DFT results

r²SCAN+rVV10 gives C54 TiSi2 a unit-cell volume of 333.4 Å³ and a number of atoms in the cell of 24. r²SCAN+rVV10 predicts that LaCu3O5C in P21/c, no. 14 has a volume of the unit cell of 494.0 Å³ and a number of atoms in the cell of 40. r2SCAN meta-GGA gives Mg2HgSe2Te in P3m1, no. 156 a conventional cell volume of 176.1 Å³, a number of atoms in the cell of 6 and a volume per atom of 29.35 Å³. r²SCAN+rVV10 predicts that AgTlKCl4 in Cmcm, no. 63 has a conventional cell volume (28 atoms) of 773.4 Å³. DFT (PBEsol) gives InAgTe2 in R3m, no. 160 a cell volume V (hexagonal axes) of 395.0 Å³ and a number of formula units Z of 3. DFT (PBEsol) gives Mn4NO in I41md, no. 109 (remark: not the ground state) a unit-cell volume (Z = 4) of 240.7 Å³. DFT (PBE) predicts that CdSnSbBi in R3m, no. 160 has a volume of the conventional unit cell (hexagonal axes, 12 atoms) of 369.8 Å³. r²SCAN+rVV10 gives Fe2AgNaSe4 in Cm, no. 8 a unit cell volume (Z = 2) of 405.4 Å³ and a volume per atom of 25.34 Å³. r²SCAN+rVV10 gives Ra7O4I6 in C2/m, no. 12 a unit cell volume of 1247 Å³, a number of formula units Z of 2 and a volume per atom of 36.69 Å³. r2SCAN meta-GGA predicts that InAu3Ca3As2 in P-62m, no. 189 has a cell volume V of 195.8 Å³ and a number of atoms in the cell of 9. DFT (PBEsol) predicts that Pb4TeSSe2 in P4mm has a volume of the conventional unit cell of 234.3 Å³ and a number of formula units Z of 1. SevenNet-0 (machine-learned potential) predicts that Cu5Ge in C2/m, no. 12 has a conventional cell volume of 149.2 Å³ and a number of formula units Z of 2. PET-OMat-S (machine-learned potential) predicts that CdZn3Mg2Se2Te4 in C2, no. 5 has a unit-cell volume of 717.4 Å³ and a number of formula units Z of 2. SevenNet-0 (machine-learned potential) gives Zr2NO in R-3m a volume of the unit cell (hexagonal axes, 12 atoms) of 147.3 Å³ and a volume per atom of 12.27 Å³. r²SCAN+rVV10 gives GaNdTe2 in R-3m, no. 166 a unit-cell volume (hexagonal axes) of 387.1 Å³ and a number of formula units Z of 3. PET-OMat-S (machine-learned potential) predicts that Hf7P3 in P63mc has a unit cell volume of 374.1 Å³ and a number of atoms in the cell of 20.